First-principles data

* RaSi7P10 (space group P1): r2SCAN shifted to the HSE06 gap long-wavelength refractive index 3.12, optical dielectric constant 9.72, RI at 589 nm 3.55, long-wavelength birefringence 0.067, birefringence at a wavelength of 589 nm 0.118, lowest photon energy with direct absorption coefficient α<sub>dir</sub> ≥ 1 μm⁻¹ 1.73 eV